B32 lithium aluminide was studied in r2SCAN, where its density of states within about 0.2 eV of the Fermi energy equals 0.135 states/eV per atom.

Within LDA, γ-vanadium dihydride (Fm-3m, #225) is found to have a density of states within about 0.2 eV of the Fermi energy of 0.442 states/eV per atom, an average Fermi velocity of 3.570 10⁵ m/s, a Hill-averaged shear modulus G_H of 101.0 GPa, a modulus of elasticity (Hill average) of 259.4 GPa, a second-order elastic constant C11 of 326.6 GPa and a second-order elastic constant C12 of 138.2 GPa.

Within r2SCAN, hcp calcium (P6_3/mmc, #194) (starting from the Cmcm structure) is found to have a basal-plane ρ_e-ph at 300 K of 9.112 micro-ohm cm, a phonon-limited resistivity along the c axis at 300 K of 7.267 micro-ohm cm, a λ_e-ph of 0.140 and an electronic MFP λ_e (T = 300 K) of 25.73 nm. In the lab, Ca (Fm-3m) shows a resistivity of 3.6 μΩ cm (298 K, conductivity). In the lab, Ca (fcc, Fm-3m) shows a resistivity of 3.43 μΩ cm (273 K).

Within DD-r2SCANH, F3 Li2 Na1 (Cmc2_1, #36) is found to have a computed band-gap energy of 13.3 eV.

As2 Cl9 Cs3 (P-3m1, #164) was studied in r2SCAN+rVV10, where its ρ equals 3.49 g cm⁻³, its formation energy with respect to competing phases equals -53 meV/atom and its cohesive energy (E_coh) equals 3.05 eV/atom.

Lu1 N1 Zr2 (R3m, #160) was studied in r2SCAN+rVV10, where its V/N equals 19 Å3/atom.

Within r2SCAN, ordered Mg0.25Zn0.75Se (P-43m, #215) is found to have a computed band-gap energy of 2.1 eV.

As1 Ga1 P1 Sc1 (R3m, #160) was studied in LDA, where its ΔE_f equals -0.6 eV/atom.

Within GLLB-SC, cubic BAs (F-43m) (at 10 GPa) is found to have a reciprocal of the direction-averaged inverse hole effective mass of 0.233 m_e.

Within HSEsol, sulvanite Cu3NbTe4 (P-43m, #215) is found to have a magnetic moment per atom of 0.0 μB/atom.

Within PBE, a P-on-C substitution (PC) in C1 Hf2 N1 (R-3m, #166) (1/7 substitution) is found to have a density of states within about 0.4 eV of the Fermi energy of 0.219 states/eV per atom.

Within PBE, cesium magnesium bromide (CsMgBr3) (P6_3/mmc, #194) is found to have a ρ of 3.75 g cm⁻³, a formation energy with respect to competing phases of -20 meV/atom and a cohesive energy (E_coh) of 2.94 eV/atom.